First-principles data

Zr4RuPd (P4/mcc)
functional: r2SCAN meta-GGA
volume of the conventional unit cell: 242.8 Å³
number of atoms in the cell: 12
volume per atom: 20.23 Å³

AlGaB4 (Fddd)
functional: DFT (PBEsol)
volume of the unit cell: 858.5 Å³
number of formula units Z: 16

yttrium(III) phosphate (P-4m2)
functional: r2SCAN meta-GGA
unit cell volume: 286.4 Å³
number of formula units Z: 3

Ti3VAu2 (Cm)
functional: DFT (PBEsol)
cell volume (12 atoms): 190.3 Å³

AgLa2Y (P4/mmm)
functional: HSEsol
unit cell volume (4 atoms): 120.6 Å³

Cu2BeZn (Fm-3m)
functional: r2SCAN meta-GGA
unit-cell volume (16 atoms): 178.2 Å³

AuSb2Te (R-3m)
functional: r²SCAN+rVV10
cell volume (hexagonal axes): 314.9 Å³
number of atoms in the cell: 12
volume per atom: 26.24 Å³

Li3Mg (Fm-3m)
functional: PET-OMAD-S (machine-learned potential)
unit cell volume: 318.6 Å³
number of atoms in the cell: 16